Formula, Symmetry, Theory, Result
CsCuBr3 (cesium copper tribromide), #20, hybrid DFT (HSE06), magnitude of the largest Cu magnetic moment within atomic spheres 0.54 μ_B; magnitude of the largest Br magnetic moment within atomic spheres 0.16 μ_B
Mn3SeI7, P3m1, hybrid DFT (HSE06), magnitude of the largest Mn magnetic moment within atomic spheres 4.29 μ_B; magnitude of the largest Se magnetic moment within atomic spheres 0.47 μ_B; magnitude of the largest I magnetic moment within atomic spheres 0.13 μ_B
Sr2Mn(OH)6, #14, hybrid DFT (HSE06), magnitude of the largest Mn magnetic moment within atomic spheres 4.21 μ_B
Rb2WI2Br4, #139, hybrid DFT (HSE06), magnitude of the largest W magnetic moment within atomic spheres 1.33 μ_B
Tl2VCl5, P4/mmm, hybrid DFT (HSE06), magnitude of the largest V magnetic moment within atomic spheres 1.74 μ_B
barium scandium aluminum oxide (Ba3ScAl2O8), #12, hybrid DFT (HSE06), magnitude of the largest O magnetic moment within atomic spheres 0.42 μ_B
radium manganese americium oxide (RaMn2Am2O7), #139, hybrid DFT (HSE06), magnitude of the largest Am magnetic moment within atomic spheres 5.37 μ_B; magnitude of the largest Mn magnetic moment within atomic spheres 3.51 μ_B
FeP4O12, #62, hybrid DFT (HSE06), magnitude of the largest Fe magnetic moment within atomic spheres 4.16 μ_B; magnitude of the largest O magnetic moment within atomic spheres 0.39 μ_B
Sc3IBr7, #8, hybrid DFT (HSE06), magnitude of the largest Sc magnetic moment within atomic spheres 0.23 μ_B
barium manganese titanium oxide (Ba3MnTi2O8), #164, hybrid DFT (HSE06), magnitude of the largest Mn magnetic moment within atomic spheres 4.27 μ_B
potassium strontium vanadium chloride (KSrVCl6), #163, hybrid DFT (HSE06), magnitude of the largest V magnetic moment within atomic spheres 1.76 μ_B
potassium sodium cerium bromide (KNaCe2Br8), #10, hybrid DFT (HSE06), magnitude of the largest Ce magnetic moment within atomic spheres 0.99 μ_B
C16H7CuN9, #2, hybrid DFT (HSE06), magnitude of the largest Cu magnetic moment within atomic spheres 0.75 μ_B
cesium vanadium fluoride (Cs2VF6), #71, hybrid DFT (HSE06), magnitude of the largest V magnetic moment within atomic spheres 0.78 μ_B
barium titanium rhenium oxide (Ba4TiRe2O12), #166, hybrid DFT (HSE06), magnitude of the largest Re magnetic moment within atomic spheres 0.37 μ_B
bismuth copper platinum oxide (Bi2CuPtO6), #14, hybrid DFT (HSE06), magnitude of the largest Cu magnetic moment within atomic spheres 0.72 μ_B